r2SCAN meta-GGA gives Co substituting for Ge in kesterite-type ZnCu2GeTe4 (1 in 4) a lattice parameter along the a axis of 5.998 Å, a cell length c of 11.94 Å, an avg. dopant–NN distance (4 neighbors) of 2.548 Å and a per-atom volume change ΔV/V0 of -1.245 %.
r2SCAN+rVV10 gives TcRb3Cl7 (space group #8) a theoretical bandgap of 2.1 eV.
r2SCAN meta-GGA gives NbScMg2O6 (space group #146) a Mg c-axis RMS displacement at 298 K of 0.077 Å, a square root of the mean-square displacement (MSD) of Mg along an axis normal to c at 298 K of 0.072 Å, a Sc c-axis RMS displacement at 298 K of 0.066 Å, a square root of the mean-square displacement (MSD) of Sc along an axis normal to c at 298 K of 0.063 Å, a Nb c-axis RMS displacement at 298 K of 0.058 Å and a square root of the mean-square displacement (MSD) of Nb along an axis normal to c at 298 K of 0.057 Å.
r2SCAN meta-GGA predicts that the (0001) ZnAuPd2Sc4 surface (space group #166) (half a plane of Au termination above Sc) has an outward displacement of the outermost Au atoms relative to the slab centre of -0.31 Å.
r2SCAN meta-GGA predicts that the (010) SnIn2PdPt2Y3 surface (space group #38) (6.6 Å film) has a mean distance to the closest neighbouring atom of 2.808 Å, a separation of the film's two opposite outermost atomic planes of 5.048 Å and a min. internuclear distance of 2.690 Å.
r2SCAN meta-GGA predicts that UMn2Ge2 (space group I4/mmm) has an average net Bader charge per U atom of 1.46 e, an average net Bader charge per Mn atom of 0.41 e and an average net Bader charge per Ge atom of -1.14 e.
HSE06+SOC gives positive charge carriers (holes) in In4SeS5 (space group #59) a Seebeck coefficient α for a doping density of 1e+18/cm³ at 600 K of 653 μV/K, a Seebeck coefficient α for a doping density of 1e+19/cm³ at 600 K of 456 μV/K, a Seebeck coefficient α for a doping density of 1e+20/cm³ at 600 K of 264 μV/K and a Seebeck coefficient α for a doping density of 1e+21/cm³ at 600 K of 109 μV/K.
r2SCAN+rVV10 predicts that K(110) in contact with polar orthorhombic hafnia-structured HfO2(110) (remark: this method failed a lab check: a work of adhesion's change between two substrates) has a work of separation W_sep of 0.74 J m⁻², an effective work of adhesion min(W_sep, 2γ_metal) of 0.26 J m⁻² and a θc of 0 °.
r2SCAN meta-GGA predicts that the (100) IrSr2O3 surface (space group #71) (5.5 Å film) (remark: doubtful) has a vacuum work function of 3.3 eV.
r2SCAN+rVV10 gives ZnFr4As2 (space group #166) an average net Bader charge per Fr atom of 0.68 e, an average net Bader charge per Zn atom of 0.06 e and an average net Bader charge per As atom of -1.40 e.
r2SCAN meta-GGA gives CsHSO4 (space group #11) an average net Bader charge per Cs atom of 0.93 e, an average net Bader charge per H atom of 0.66 e, an average net Bader charge per S atom of 4.05 e and an average net Bader charge per O atom of -1.41 e.
r2SCAN with HSE06 band edges predicts that the N vacancy in TiMg3BaN4 (space group #8) (site 2a at 0.62 0 0.37) (remark: further charges may be stable) has a N_unpaired (q = +3) of 0.00, a N_unpaired (q = +2) of 1, a N_unpaired (q = +1) of 0.00 and a N_unpaired (q = 0) of 1.